Compound; Space group; System; Method; Remark; Result
ullmannite-type PdSbS; P2_13, No. 198; -; PBEsol+DMFT at 600 K with a fixed double counting; -; share of the density of states projected onto magnetic ions at the poorer gap edge in dynamical mean-field theory (0 if there is no gap or a wide band sets it) 0.00 %
LuYRh8B8; P-4m2, No. 115; -; PBEsol+DMFT at 600 K with a fixed double counting; -; share of the density of states projected onto magnetic ions at the poorer gap edge in dynamical mean-field theory (0 if there is no gap or a wide band sets it) 0.00 %
CaTb3Mn4O12; Pm, No. 6; j: 1.0, double counting: fixed, bands: r2scan, kelvin: 600; r²SCAN+DMFT at 600 K with J = 1 eV and a fixed double counting; 4f levels left out; share of the density of states projected onto magnetic ions at the poorer gap edge in dynamical mean-field theory (0 if there is no gap or a wide band sets it) 0.00 %
ZrFeSi; Pnma; double counting: fixed, bands: pbesol, kelvin: 600; PBEsol+DMFT at 600 K with a fixed double counting; -; share of the density of states projected onto magnetic ions at the poorer gap edge in dynamical mean-field theory (0 if there is no gap or a wide band sets it) 0.00 %
Ni2Pd4CuAu; P4/mmm, No. 123; double counting: fixed, bands: pbesol, kelvin: 600; PBEsol+DMFT at 600 K with a fixed double counting; -; share of the density of states projected onto magnetic ions at the poorer gap edge in dynamical mean-field theory (0 if there is no gap or a wide band sets it) 0.00 %
Co3Cu5; Pmmm, No. 47; double counting: fixed, bands: pbesol, kelvin: 600; PBEsol+DMFT at 600 K with a fixed double counting; -; share of the density of states projected onto magnetic ions at the poorer gap edge in dynamical mean-field theory (0 if there is no gap or a wide band sets it) 0.00 %
ZrAl3-type MnPd3; -; -; PBEsol+DMFT at 600 K with a fixed double counting; -; share of the density of states projected onto magnetic ions at the poorer gap edge in dynamical mean-field theory (0 if there is no gap or a wide band sets it) 0.00 %
β-niobium hemicarbide; P-31m, No. 162; -; r²SCAN+DMFT at 600 K with a fixed double counting; -; share of the density of states projected onto magnetic ions at the poorer gap edge in dynamical mean-field theory (0 if there is no gap or a wide band sets it) 0.00 %
Ca2TiVN4; P4mm, No. 99; -; PBEsol+DMFT at 600 K; -; share of the density of states projected onto magnetic ions at the poorer gap edge in dynamical mean-field theory (0 if there is no gap or a wide band sets it) 0.00 %
La3Rh4Zn4; Immm, No. 71; -; r²SCAN+DMFT at 600 K with a fixed double counting; -; share of the density of states projected onto magnetic ions at the poorer gap edge in dynamical mean-field theory (0 if there is no gap or a wide band sets it) 0.00 %
Nb8Fe7IrSb8; F-43m; double counting: fixed, bands: pbesol, kelvin: 600; PBEsol+DMFT at 600 K with a fixed double counting; -; share of the density of states projected onto magnetic ions at the poorer gap edge in dynamical mean-field theory (0 if there is no gap or a wide band sets it) 0.00 %
vanadium(II) oxide; C2/m, No. 12; -; r²SCAN+DMFT at 600 K; -; share of the density of states projected onto magnetic ions at the poorer gap edge in dynamical mean-field theory (0 if there is no gap or a wide band sets it) 0.00 %
MnFe4Ga; P3m1, No. 156; double counting: fixed, bands: pbesol, kelvin: 600; PBEsol+DMFT at 600 K with a fixed double counting; -; "share of the density of states projected onto magnetic ions at the poorer gap edge in dynamical mean-field theory (0 if there is no gap or a wide band sets it) 0.00 %; DMFT average long-lived local moment per Fe atom 1.44 μB"
Sc5Co8Sn3; Pm-3m; double counting: fixed, bands: pbesol, kelvin: 600; PBEsol+DMFT at 600 K with a fixed double counting; -; share of the density of states projected onto magnetic ions at the poorer gap edge in dynamical mean-field theory (0 if there is no gap or a wide band sets it) 0.00 %
Fe5Co3Ni2; R-3m, No. 166; u: 6.2, double counting: fixed, bands: pbesol, kelvin: 600; PBEsol+DMFT at 600 K with U = 6.2 eV and a fixed double counting; -; share of the density of states projected onto magnetic ions at the poorer gap edge in dynamical mean-field theory (0 if there is no gap or a wide band sets it) 0.00 %
HfRh2Sn2; Pmmn, No. 59; -; r²SCAN+DMFT at 600 K with a fixed double counting; -; share of the density of states projected onto magnetic ions at the poorer gap edge in dynamical mean-field theory (0 if there is no gap or a wide band sets it) 0.00 %